r²SCAN+rVV10 gives hexagonal InNbTe2 [#187] a first-neighbor distance r(Nb–Te) of 2.78 Å and a first-neighbor distance r(In–Te) of 3.18 Å.
r²SCAN+rVV10 predicts that orthorhombic CsCdAuSe2 [#67] has a first-neighbor distance r(Au–Se) of 2.43 Å, a first-neighbor distance r(Cd–Se) of 2.70 Å and a first-neighbor distance r(Cs–Se) of 3.67 Å.
r2SCAN gives BaZnF6 [R-3m] a first-neighbor distance r(Zn–F) of 1.87 Å and a first-neighbor distance r(Ba–F) of 2.80 Å.
r2SCAN predicts that rhombohedral LiRuF6 [#148] has a first-neighbor distance r(Ru–F) of 1.87 Å and a first-neighbor distance r(Li–F) of 2.01 Å.
r2SCAN predicts that orthorhombic NiIr3 [#44] has a minimum Ir–Ir interatomic distance of 2.64 Å and a first-neighbor distance r(Ni–Ir) of 2.65 Å.
r2SCAN predicts that rhombohedral EuPdAu4 [#160] has a minimum Au–Au interatomic distance of 2.73 Å, a first-neighbor distance r(Pd–Au) of 2.74 Å and a first-neighbor distance r(Eu–Au) of 3.21 Å.
r2SCAN gives orthorhombic GdNi5Si3 [#62] a first-neighbor distance r(Ni–Si) of 2.24 Å and a first-neighbor distance r(Gd–Si) of 2.92 Å.
r2SCAN gives hexagonal SrTmSi4N7 [#186] a first-neighbor distance r(Si–N) of 1.70 Å, a first-neighbor distance r(Tm–N) of 2.27 Å and a first-neighbor distance r(Sr–N) of 2.93 Å.
r²SCAN+rVV10 gives rhombohedral Cs4La3PaSe8 [#166] a first-neighbor distance r(Pa–Se) of 2.94 Å, a first-neighbor distance r(La–Se) of 3.02 Å and a first-neighbor distance r(Cs–Se) of 3.59 Å.
r2SCAN gives rhombohedral LaCo2Ru [#160] a minimum Co–Co interatomic distance of 2.44 Å, a first-neighbor distance r(Co–Ru) of 2.45 Å and a first-neighbor distance r(La–Co) of 2.82 Å.
r2SCAN predicts that orthorhombic Sc2MoRu3 [#65] has a first-neighbor distance r(Mo–Ru) of 2.63 Å and a first-neighbor distance r(Sc–Ru) of 2.73 Å.
r2SCAN predicts that Cu2Cr3TaS8 [Pmna] has a first-neighbor distance r(Cu–S) of 2.24 Å, a first-neighbor distance r(Cr–S) of 2.39 Å and a first-neighbor distance r(Ta–S) of 2.44 Å.
r2SCAN predicts that orthorhombic AgGa6Al3 [#36] has a first-neighbor distance r(Ga–Al) of 2.52 Å, a first-neighbor distance r(Ag–Ga) of 2.59 Å and a minimum Ga–Ga interatomic distance of 2.60 Å.
r²SCAN+rVV10 gives monoclinic KNaYCl5 [#15] a first-neighbor distance r(Na–Cl) of 2.60 Å, a first-neighbor distance r(Y–Cl) of 2.61 Å and a first-neighbor distance r(K–Cl) of 3.05 Å.
r²SCAN+rVV10 gives rhombohedral HgBHS [#160] a first-neighbor distance r(B–H) of 1.20 Å, a first-neighbor distance r(B–S) of 1.95 Å and a first-neighbor distance r(Hg–H) of 3.05 Å.
r²SCAN+U+rVV10 gives (VO)2(SeO3)2·5H2O [C2/c] a first-neighbor distance r(H–O) of 0.98 Å, a first-neighbor distance r(V–O) of 1.62 Å and a first-neighbor distance r(Se–O) of 1.68 Å.
r2SCAN gives cubic MgNbRuIr [#216] a first-neighbor distance r(Mg–Ir) of 2.70 Å, a first-neighbor distance r(Mg–Ru) of 2.70 Å and a first-neighbor distance r(Nb–Ru) of 2.70 Å.
r2SCAN gives tetragonal Co4Ni4Pt [#139] a minimum Co–Co interatomic distance of 2.38 Å, a minimum Ni–Ni interatomic distance of 2.43 Å and a first-neighbor distance r(Ni–Pt) of 2.56 Å.
r²SCAN+U+rVV10 predicts that monoclinic MnZrF6·5H2O [#5] has a first-neighbor distance r(O–H) of 0.97 Å, a first-neighbor distance r(H–F) of 1.58 Å, a first-neighbor distance r(Zr–F) of 2.02 Å and a first-neighbor distance r(Mn–O) of 2.11 Å.
r2SCAN gives NbAgZn2 [P4/mmm] a first-neighbor distance r(Ag–Zn) of 2.76 Å and a first-neighbor distance r(Nb–Zn) of 2.82 Å.
r²SCAN+rVV10 gives Ra2HgO2Br2 [C2/m] a first-neighbor distance r(Hg–O) of 1.99 Å, a first-neighbor distance r(Ra–O) of 2.66 Å and a first-neighbor distance r(Hg–Br) of 3.46 Å.
r²SCAN+rVV10 gives YSc2Sb [Cmcm] a first-neighbor distance r(Sc–Sb) of 2.94 Å and a first-neighbor distance r(Y–Sb) of 3.15 Å.
r2SCAN predicts that hexagonal ScCoP [#189] has a first-neighbor distance r(Co–P) of 2.37 Å and a first-neighbor distance r(Sc–P) of 2.59 Å.
r2SCAN predicts that rhombohedral MgAg2Ga2 [#166] has a minimum Ga–Ga interatomic distance of 2.68 Å, a first-neighbor distance r(Ag–Ga) of 2.71 Å and a first-neighbor distance r(Mg–Ga) of 2.86 Å.
r²SCAN+rVV10 gives Cs2ThPuS4 [P2/m] a first-neighbor distance r(Th–S) of 2.79 Å, a first-neighbor distance r(Pu–S) of 2.87 Å and a first-neighbor distance r(Cs–S) of 3.45 Å.
r²SCAN+rVV10 gives orthorhombic AgCuSn2Te4 [#42] a first-neighbor distance r(Cu–Te) of 2.55 Å, a first-neighbor distance r(Ag–Te) of 2.76 Å and a first-neighbor distance r(Sn–Te) of 2.87 Å.
r2SCAN predicts that tetragonal Y3CuGa12 [#123] has a first-neighbor distance r(Cu–Ga) of 2.72 Å, a minimum Ga–Ga interatomic distance of 2.72 Å and a first-neighbor distance r(Y–Ga) of 2.95 Å.
r2SCAN gives orthorhombic IrPtZnGa [#47] a first-neighbor distance r(Ir–Ga) of 2.63 Å and a first-neighbor distance r(Pt–Zn) of 2.63 Å.
r²SCAN+rVV10 predicts that monoclinic Ba2MgAl2Sb4 [#12] has a first-neighbor distance r(Al–Sb) of 2.61 Å, a first-neighbor distance r(Mg–Sb) of 2.97 Å and a first-neighbor distance r(Ba–Sb) of 3.53 Å.
r2SCAN gives orthorhombic LaZn2GeN [#63] a first-neighbor distance r(Zn–N) of 1.99 Å, a first-neighbor distance r(Zn–Ge) of 2.53 Å and a first-neighbor distance r(La–N) of 2.70 Å.
r2SCAN gives monoclinic ZrNb3Ir6 [#11] a first-neighbor distance r(Nb–Ir) of 2.68 Å, a minimum Ir–Ir interatomic distance of 2.70 Å and a first-neighbor distance r(Zr–Ir) of 2.75 Å.
r2SCAN gives Pd6AuBi3 [C2/m] a first-neighbor distance r(Pd–Au) of 2.73 Å and a first-neighbor distance r(Pd–Bi) of 2.79 Å.